First-principles data

With DFT (r2SCAN), we obtain for Zn3(OH)2F4 (#58) an energy above hull (E_hull) of 4 meV atom⁻¹, a cohesion energy of 3.68 eV per atom and a D_calc of 4.66 g/cm³.